Simulation summary

When the (001) facet of monoclinic K2NH2 (C2) is calculated with r2SCAN+rVV10, the surface energy is 0.19 J/m2. We ran EAM (force field) on the (0001) facet of rhombohedral Mg3Au2Ag2 (R-3m) (20.1 Å thin film) and found that its surface energy is 1.07 J/m2. We ran r2SCAN+rVV10 on the (111) facet of orthorhombic ZrPt (Cmcm) and found that its surface energy is 1.91 J/m2. When the (010) facet of orthorhombic Zr5In (Cmmm) (20.4 Å thin film) is calculated with HSE06 (remark: doubtful: it includes the strain energy of another functional's geometry), the surface energy is 1.83 J/m2. When the (010) facet of orthorhombic ScHf2NiCu2Al3 (Amm2) (22.3 Å thin film) is calculated with PBEsol, the surface energy is 2.29 J/m2. We ran r2SCAN+rVV10 on the (10-11) surface of HfSe (P-6m2) and found that its surface energy is 1.71 J/m2. When the (10-10) facet of hexagonal Ta2OsC (P63/mmc) is calculated with r2SCAN, the surface energy is 2.25 J/m2. When the (10-1) surface of MgWN2 (P21/m) is calculated with r2SCAN+rVV10, the surface energy is 1.53 J/m2. We ran r2SCAN+SOC on the (110) surface of Ti4InGa (C2/m) (11.4 Å film) and found that its surface energy is 1.94 J/m2. When the (100) facet of tetragonal TiW4SiB2 (I4/mcm) is calculated with r2SCAN, the surface energy is 3.41 J/m2. When the (100) facet of tetragonal PtAuCuIn (I-4m2) (8.0 Å thin film) is calculated with PBEsol, the surface energy is 1.41 J/m2. When the (010) facet of monoclinic SnRuS (P21/c) (SnS termination above Ru) is calculated with r2SCAN, the surface energy is 0.80 J/m2. We ran r2SCAN+rVV10 on the (11-1) facet of monoclinic GeNTe (C2/m) (Te termination above Ge) and found that its surface energy is 0.25 J/m2. When the (20-23) surface of Mo2Co3Si (P63/mmc) (no spin) is calculated with PBEsol, the surface energy is 3.21 J/m2. When the (01-12) facet of rhombohedral Y2CoRu3 (R-3m) (half a plane of CoRu termination above Y) is calculated with r2SCAN, the surface energy is 1.90 J/m2. We ran PET-MAD-S 1.6 (machine-learned potential) on the (110) surface of Y5Cu4Ga (P4/mmm) (4.9 Å film) and found that its surface energy is 1.03 J/m2. We ran r2SCAN+U on the (111) surface of Ni2GeO4 (Fd-3m) (ending in half a plane of Ni over 4 O) and found that its surface energy is 2.13 J/m2. We ran r2SCAN+U on the (001) facet of tetragonal Cu2CdO4 (I41/amd) and found that its surface energy is 0.77 J/m2. We ran r2SCAN on the (110) facet of tetragonal HgZn10Tl (I41/amd) and found that its surface energy is 0.61 J/m2. We ran r2SCAN on the (100) surface of Ba2Nb5O9 (P4/mmm) and found that its surface energy is 1.33 J/m2. When the (110) facet of cubic ScRh3C (Pm-3m) (half a plane of Rh termination above ScRhC) is calculated with r2SCAN, the surface energy is 2.12 J/m2. When the (01-12) facet of rhombohedral BeThN2 (R-3m) is calculated with r2SCAN+rVV10, the surface energy is 0.98 J/m2. We ran r2SCAN on the (10-14) surface of AgPdAl2O4 (R-3m) and found that its surface energy is 1.13 J/m2. We ran AM05 on the (010) facet of orthorhombic AuAg4Sn (Amm2) (9.2 Å thin film) (remark: doubtful: it includes the strain energy of another functional's geometry) and found that its surface energy is 1.08 J/m2.